DFT results

Within DFT (r2SCAN), Ba3In2O5F2 [I4/mmm] (remark: has imaginary modes) is found to have a largest imaginary phonon frequency of -53 cm^-1, a frequency of the highest phonon mode of 705 cm^-1 and a frequency of the uppermost LO branch as q → 0 of 705 cm^-1.

Within r²SCAN+rVV10, rock salt cadmium telluride (remark: has imaginary modes) is found to have a largest imaginary phonon frequency of -24 cm^-1 and a frequency of the highest phonon mode of 130 cm^-1.

cubic GaS8Ti4 [No. 216] was studied in DFT (r2SCAN) (remark: has imaginary modes), where its largest imaginary phonon frequency equals -59 cm^-1 and its frequency of the highest phonon mode equals 396 cm^-1.

tetragonal Li4O5Ta [No. 87] was studied in DFT (r2SCAN) (remark: has imaginary modes), where its largest imaginary phonon frequency equals -211 cm^-1.

Within DFT (r2SCAN), orthorhombic AgS4SnTe [No. 74] (remark: has imaginary modes) is found to have a largest imaginary phonon frequency of -158 cm^-1 and a frequency of the highest phonon mode of 300 cm^-1.

monoclinic CaO6PdY2 [No. 14] was studied in DFT (r2SCAN) (remark: has imaginary modes), where its largest imaginary phonon frequency equals -70 cm^-1, its frequency of the highest phonon mode equals 689 cm^-1 and its frequency of the uppermost LO branch as q → 0 equals 689 cm^-1.

Within DFT (r2SCAN), tetragonal DyNiSb2 [No. 129] (remark: has imaginary modes) is found to have a largest imaginary phonon frequency of -42 cm^-1 and a frequency of the highest phonon mode of 210 cm^-1.

Within DFT (r2SCAN), AgInTiS3 [Cmcm] (remark: has imaginary modes) is found to have a largest imaginary phonon frequency of -47 cm^-1.